Formula, Space group, Case, Theory, Result
Al3Ni2La, Cmcm, element: Ni, "r2SCAN, harmonic, at constant volume", r²SCAN-calculated harmonic lattice heat capacity Cv at 298 K 133.8 J/(mol K)
AgCo, P-3m1, "(10-10) face, film thickness 4.7 Å", PBEsol+DMFT, γel 81.80 mJ/(mol K²)
VZr2S6, P-31m, -, PBEsol+DMFT, γel 44.703 mJ/(mol K²)
MgCa3O4, Cmmm, -, DFT (r2SCAN), phonon entropy Sph(50 K) 4.0 J/(mol K); phonon entropy Sph(100 K) 27.2 J/(mol K); phonon entropy Sph(200 K) 96.0 J/(mol K); phonon entropy Sph(298 K) 156.0 J/(mol K); phonon entropy Sph(600 K) 281.6 J/(mol K); phonon entropy Sph(1000 K) 380.0 J/(mol K)